First-principles data

Sr2Ca(PO4)2 [R-3m, No. 166]; a calculation of effective masses (r²SCAN on HSE06's structure, without spin-orbit coupling); absolute CBM offset between spin channels: 0.00 eV; energy separation to the next conduction band at the CBM: 0.79 eV; minimum splitting between the top two valence bands near the VBM: 0.00 eV; hole effective mass in the lightest direction: 1.79 m_0; highest hole effective mass in any crystal direction: 5.07 m_0; depth of the highest opposite-spin valence state below the valence band maximum: 0.00 eV
Ca4Sb6O13 [Amm2]; a calculation of effective masses (r²SCAN on HSE06's structure, without spin-orbit coupling); absolute CBM offset between spin channels: 0.00 eV; energy separation to the next conduction band at the CBM: 1.24 eV; minimum splitting between the top two valence bands near the VBM: 0.38 eV; hole effective mass in the lightest direction: 0.73 m_0; highest hole effective mass in any crystal direction: 41.58 m_0; depth of the highest opposite-spin valence state below the valence band maximum: 0.00 eV